formula	space group	case	functional	remark	result	measured
B2BiFO4	P32	-	r²SCAN	-	principal EFG component Vzz at the Bi site -30.8 ×10²¹ V/m²; EFG asymmetry parameter η at the Bi site 0.42; modulus of the bismuth nuclear quadrupole coupling e²Qq/h 314 MHz; maximum bismuth nuclear quadrupole resonance (NQR) frequency 51.6 MHz; principal EFG component Vzz at the F site 14.3 ×10²¹ V/m²; EFG asymmetry parameter η at the F site 0.09	-
BeCN2Si2	I-4m2	temperature: 300, grain: 20	r²SCAN	-	lattice thermal conductivity along the most conductive direction at room temperature (BTE, r2SCAN) 279.48 W/(m·K); κL (avg., isotopically pure, 300 K, r2SCAN-BTE) 245.98 W/(m·K); four-phonon (4ph) share of scattering among the phonons responsible for heat transport at room temperature from the Peierls–Boltzmann equation in r2SCAN 2.0 %; phonon mean free path at 50% cumulative lattice thermal conductivity at room temperature (BTE, r2SCAN) 160.9 nm; κph,a (300 K, r2SCAN BTE) 279.48 W/(m·K); b-axis κl at room temperature obtained by solving the BTE with the r²SCAN functional 279.48 W/(m·K)	-
O11Sr4Ti4	Amm2	-	r²SCAN+U	-	ħω_p 1.77 eV; root mean square (RMS) electron velocity on the Fermi surface 2.97 ×10⁵ m/s; electrical resistivity times electron MFP 48.1 ×10⁻¹⁶ Ω m²; lowest Drude plasma frequency 1.68 eV; max. plasma freq. 1.87 eV; ρ0λ along the best axis 43.3 ×10⁻¹⁶ Ω m²	-
O3YZr	C2	at 300 K	r²SCAN	-	phonon thermal conductivity in the a direction inside one 100 nm grain 2.2 W/(m·K); phonon thermal conductivity in the b direction inside one 100 nm grain 2.0 W/(m·K); c-axis κph within one 100 nm crystallite 2.0 W/(m·K)	-
TiFeCoSi	F-43m	-	the RPA on formation and cohesion (on r²SCAN's orbitals)	-	cohesive energy in the random-phase approximation 4.86 eV per atom	-
AgO8P2Ru	C2/m	-	r²SCAN	-	averaged Ag self-IFC 106 N/m; averaged Ru self-IFC 595 N/m; averaged P self-IFC 855 N/m; averaged O self-IFC 325 N/m	-
Bi2NiO6Pt	R3	-	r²SCAN+U	-	ω_max 640 1/cm; highest zone-center longitudinal optical phonon frequency 632 1/cm; mean vibrational frequency 304 1/cm; first-moment Debye temperature 582 K; largest gap in the vibrational density of states (VDOS) 35 1/cm; zero-point energy (ZPE) 56.5 meV atom⁻¹	-
HgGa4As4Se	R3m	at 300 K	r²SCAN+rVV10	-	κL 3.6 W/(m·K); lattice thermal conductivity κl in the absence of isotopic disorder 3.7 W/(m·K); polycrystalline lattice thermal conductivity (100 nm grain size) 3.1 W/(m·K); phonon thermal diffusivity 2.2 mm²/s; isochoric volumetric heat capacity 1.65 MJ/(m³ K); heat-capacity-weighted anharmonic linewidth-to-frequency ratio in percent 3.3	-
Tl4F3Br	Pmmm	-	vdW-DF-cx	doubtful	direction-averaged hole mass mh (harmonic mean) 0.384 m_e	-
ZnSb	P21/c	-	r²SCAN+rVV10	-	electron effective mass for density of states calculations 0.32 m_e; effective DOS Nc (T = 300 K) 4.5e+18 cm⁻³; energy offset of the second conduction band from the first 0.15 eV; effective hole mass 0.22 m_e; m*_DOS,h 0.98 m_e; VB effective density of states at room temperature 2.4e+19 cm⁻³	ZnSb (orthorhombic, Pbca): hole mass 0.53 m_e
tin tungstate (SnWO4)	Pnna	-	r²SCANh	-	magnetic moment 0.00 μ_B/atom	-
AsPdRu	P4/nmm	-	r²SCAN	-	formation energy -0.22 eV per atom	-
Y5RuZn4	P4/mmm	-	r²SCAN	-	ρλ along the worst axis 16.8 ×10⁻¹⁶ Ω m²	-
copper tungsten selenide (Cu2WSe4)	P-42m	-	r²SCAN+rVV10 and r²SCAN	signs depend on the cell's orientation	d14 coefficient 3.9 pC/N; d36 coefficient 6.1 pC/N	-
vanadium (V)	Fd-3m	-	r²SCAN	-	magnetic moment 0.00 μ_B/atom	-
BiPbPd6	P4/mmm	-	HSE	-	formation energy -0.45 eV per atom	-
germanium (Ge)	-	Sn_Ge–Li_i	HSE	-	pair binding energy (positive if bound) for EF at the VBM 0.03 eV; pair binding energy (positive if bound) for EF at midgap 0.03 eV; pair binding energy (positive if bound) for EF at the CBM 0.03 eV; pair binding energy (positive if bound) for neutral defects 0.03 eV	-
In0.625Mn0.375N	P63mc	disordered solid solution	r²SCAN	-	average magnitude of the local Mn spin moment (atomic spheres) 3.08 μ_B	-
Ca2MgScSe4	P2/m	-	r²SCAN	-	formation energy -1.93 eV per atom	-
Br2GdO2Tb	P4mm	-	r²SCAN+rVV10	4f levels left out	ΔE_hull 1 meV atom⁻¹; ρ 6.95 g/cc; total magnetization excluding the 4f moments of terbium 0.00 μB per formula unit	-
BY5	R-3m	-	GGA-PBEsol	-	arithmetic mean of the Voigt and Reuss shear moduli 13.16 GPa; Young's modulus E in the Hill approximation 35.82 GPa; elastic stiffness constant C11 59.23 GPa; elastic stiffness constant C12 47.50 GPa; elastic stiffness constant C13 22.56 GPa; elastic stiffness constant C33 82.22 GPa	-
InLa3Mg3Pd2	P-62m	-	r²SCAN	-	imaginary dielectric function ε2 (interband only) at 0.5 eV 75; imaginary dielectric function ε2 (interband only) at 0.75 eV 51; imaginary dielectric function ε2 (interband only) at 1 eV 43; imaginary dielectric function ε2 (interband only) at 1.25 eV 34; imaginary dielectric function ε2 (interband only) at 1.5 eV 26; imaginary dielectric function ε2 (interband only) at 2 eV 20	-
β-SeO2	Pmc21	-	r²SCAN+rVV10	-	ΔE_hull 0.0 meV atom⁻¹; E_coh per atom 3.55 eV per atom; ρ 4.41 g/cc	SeO2 (downeyite, P42/mbc): density 4.15 g/cm³
EuGe2-type strontium digermanide	-	-	r²SCAN	-	Ge–Ge nearest-neighbor distance 2.58 angstrom; shortest Sr–Ge distance 3.17 angstrom	-
Br6CoKY	C2	-	r²SCAN+U+rVV10	-	formation energy -1.60 eV per atom	-
CoFeGa2Mo2Re2	P-4m2	-	PBEsol+DMFT	-	largest screened d-shell local moment in the paramagnetic phase 0.574 μ_B; largest instantaneous d-shell moment m_inst 1.889 μ_B; quasiparticle mass enhancement 1.522	-
amorphous Hf17.4Al12.8Ta4.5O65.3	-	-	r²SCAN+rVV10	a learned potential made the glass	mass density 7.52 g/cc	-
As3PS4Sc8	R-3m	-	r²SCAN	-	shear modulus 67.1 GPa; Young's modulus 164 GPa; Poisson coefficient 0.22; ρ 4.08 g/cc; hydrostatic bulk modulus 97.1 GPa; universal anisotropy index A^U 0.37	-
BiCu4Sn	F-43m	-	HSE	-	near-Fermi-level density of states (DOS, window half-width ≈ 0.2 eV) 0.393 states/eV per atom	-
rhombohedral Ga2O3 (0001) on top of bcc W (111)	-	-	r²SCAN+rVV10	an idealized interface; this method failed its lab check	inverse interfacial capacitance density in the static limit -0.1 m²/F; additional equivalent oxide thickness (EOT) including ionic relaxation 0.0 angstrom	-
AmBr6Cs2Na	Fm-3m	-	r²SCAN+rVV10	-	VB effective density of states at room temperature 4.9e+20 cm⁻³; separation of the two highest valence bands in the VBM spin channel 0.00 eV; ΔE to VB top of opposite spin 0.99 eV	-
SrAgSBr	R-3m	-	r²SCAN+rVV10	-	formation energy -1.54 eV per atom	-